La$_{2}$PtGa$_{10}$ [I4/mmm]; r²SCAN; theoretical energy gap 0.00 eV
RbAgSiF6 [P312]; PBEsol; E$_{f}$ -2.68 eV/atom
Pt$_{5}$Ga$_{3}$ [Cmmm]; r²SCAN; theoretical E$_{gap}$ with SO coupling 0.00 eV
Ba$_{3}$CoSb$_{2}$O$_{9}$ [P-3m1]; r²SCAN+U; V$_{zz}$ at the Co nucleus 8.70 ×10²¹ V/m²; Co-site field-gradient asymmetry parameter 0.00; absolute value of the nuclear quadrupole coupling constant of cobalt 88.3 MHz; frequency of the uppermost Co NQR line 18.9 MHz; V$_{zz}$ at the Sb nucleus 5.02 ×10²¹ V/m²; Sb-site field-gradient asymmetry parameter 0.03
KCaBr$_{3}$ [Pnma]; r²SCAN+rVV10; rms vibrational amplitude of potassium along a single axis at T = 0 K 0.072 angstrom; rms vibrational amplitude of calcium along a single axis at T = 0 K 0.055 angstrom; rms vibrational amplitude of bromine along a single axis at T = 0 K 0.057 angstrom
BeCdSi$_{2}$P$_{4}$ [I-4], Cd vacancy (V$_{\mathrm{Cd}}$); r²SCAN with HSE06 band edges; N$_{unpaired}$ (q = -1) 1; N$_{unpaired}$ (q = -2) 0.00
AlB2-type ScB$_{2}$ [P6/mmm], -1.5% [0001] uniaxial strain; rVV10; lowest zone-center optical phonon frequency (negative if imaginary) 422.5 1/cm
As$_{2}$TeSe$_{2}$ (001) surface [C2/m], outermost layer As, subsurface Se and Te; r²SCAN+rVV10; surface energy per unit area 0.25 J/m2
Sr3Ag8In3 [C2/m], neutral Ag vacancy (6-fold site), 28-atom cell; r²SCAN+D3(BJ)-ATM; electronic DOS in a window of about ±0.4 eV centered on the Fermi energy 0.438 states/eV per atom
Li$_{3}$Mg$_{2}$NbO$_{6}$ [Fddd]; r²SCAN; V$_{zz}$ at the Mg nucleus 0.04 ×10²¹ V/m²; Mg-site field-gradient asymmetry parameter 0.76; absolute value of the nuclear quadrupole coupling constant of magnesium 0.192 MHz; frequency of the uppermost Mg NQR line 0.053 MHz; V$_{zz}$ at the Nb nucleus -1.14 ×10²¹ V/m²; Nb-site field-gradient asymmetry parameter 0.67
Zn2GeSe4 [I-4]; r²SCAN; 16 component of the elastic stiffness tensor in Voigt notation 2.2 GPa
KZnNpS3 [Cmcm]; r²SCAN+rVV10; electron effective mass along a 0.21 m0; electron effective mass along b 1.4 m0; electron effective mass along [001] 1.4 m0
Ag$_{3}$NbSe$_{2}$S$_{2}$ [Cmm2], F incorporated on the S sublattice (F$_{\mathrm{S}}$); r²SCAN+rVV10 with HSE06 band edges; donor level (+1/0) above E$_{v}$ 1.19 eV; donor level (+1/0) below E$_{c}$ 1.09 eV; acceptor level (0/-1) above E$_{v}$ 1.58 eV; acceptor level (0/-1) below E$_{c}$ 0.70 eV
Cs$_{2}$K$_{2}$IrO$_{6}$ [C2/m]; r²SCAN; energy separation to the next valence band of the same spin 0.38 eV
3R-WS$_{2}$, 600 K; r²SCAN+rVV10; median group velocity of heat-carrying phonons along the direction of highest thermal conductivity 2.5 km/s; median phonon lifetime (heat-carrying modes, κ$_{max}$ direction) 31 ps
MgFe$_{2}$Rh$_{3}$ [P4/mmm]; r²SCAN; interband contribution to ε$_{2}$ at 0.5 eV 11; interband contribution to ε$_{2}$ at 0.75 eV 17; interband contribution to ε$_{2}$ at 1 eV 25; interband contribution to ε$_{2}$ at 1.25 eV 29; interband contribution to ε$_{2}$ at 1.5 eV 29; interband contribution to ε$_{2}$ at 2 eV 33
SrAg4Ga2 [P42/mnm]; r²SCAN; unscreened Drude plasma frequency ħω_p 4.96 eV; lowest of the three principal unscreened plasma energies 4.81 eV; energy of the lowest plasmon mode 8.82 eV; Q$_{LSP}$ (−ε′/ε″) at 633 nm 0.65; solar absorptance α$_{s}$ (opaque) 31 %; luminous transmittance of a 10 nm thick film 28 %
IrNiCu$_{2}$Ag$_{3}$ [Cm]; r²SCAN-L; theoretical energy gap 0.00 eV
Pnma SrRuO3(010) on P41212 MgAs4(101); r²SCAN+rVV10; shortest nearest-neighbor distance across the interface 2.01 angstrom; interface dipole (ID) 0.176 eV
YInSn2 [Cmmm], (010) surface; r²SCAN; electron work function 4.38 eV
RbSrSb [P4/nmm]; DD-RSH-CAM; theoretical lowest direct band-gap energy E$_{dir}$ 2.098 eV
FeCo$_{3}$Pt$_{3}$ [R3m]; PBEsol; electronic DOS in a window of about ±0.2 eV centered on the Fermi energy 1.104 states/eV per atom; spin polarization near the Fermi level -65.58 %; maximum local spin moment 2.702 Bohr magnetons
MgZrNi$_{4}$ [F-43m]; EAM (force field); V/N 13.9 A^3/atom
GdRh [Pm-3m]; r²SCAN+rVV10; longitudinal velocity of sound 3.84 km/s; transverse sound velocity v$_{t}$ 1.77 km/s; Debye characteristic temperature 218 K [observed: Debye temperature = 198 K (CsCl type, polycrystal, calorimetric, heat pulse calorimetry)]
CaSn4Te5 [Immm], at 300 K; r²SCAN+rVV10; median group speed of heat-carrying modes in the direction of poorest heat conduction 1.1 km/s; median lifetime of heat-carrying phonons along the direction of lowest thermal conductivity 2.7 ps
Sc$_{4}$Ni$_{2}$PdZn [R-3m]; r²SCAN; real relative permittivity (n² − k²) at 633 nm 0.56; optical dielectric constant (imaginary part, 633 nm) 8.5
Hf3ZrS8 [R-3m], Hf vacancy, in the growth that favours it most; r²SCAN+rVV10 with HSE06 band edges; formation energy (charge +2, Fermi level at VBM) 2.64 eV; formation energy (charge +1, Fermi level at VBM) 3.42 eV; formation energy (charge 0, Fermi level at VBM) 3.63 eV; formation energy (charge -1, Fermi level at VBM) 4.93 eV; formation energy (charge -2, Fermi level at VBM) 5.70 eV; formation energy (charge -4, Fermi level at VBM) 8.38 eV
Y4CoCr3O12 [P-1], at 600 K; r²SCAN+U; phonon frequency below which 50% of the heat is carried for a grain size of 100 nm 90 1/cm; phonon frequency below which 90% of the heat is carried for a grain size of 100 nm 287 1/cm
AuCuF$_{6}$ [R-3], shear strain of +1.5% between the [0001] and [11-20] directions; r²SCAN (remark: doubtful: the gap is so narrow that the bands may be crossed or inverted); theoretical energy gap 0.08 eV
OsTe$_{2}$Br$_{12}$ [C2/m]; r²SCAN; magnetic moment 0.13 μ_B/atom
TiMn$_{2}$Ir$_{3}$ [Cmmm]; r²SCAN; electronic density of states at the Fermi level N(E$_{F}$) 0.35 per eV per atom
C$_{14}$H$_{10}$Cl$_{2}$O$_{2}$ [P-1]; r²SCAN+rVV10 shifted to the HSE06 gap; n$_{∞}$ 1.82; ε$_{∞}$ 3.31; 589 nm refractive index 1.87; static electronic birefringence 0.354; 589 nm birefringence 0.393; Abbe number 23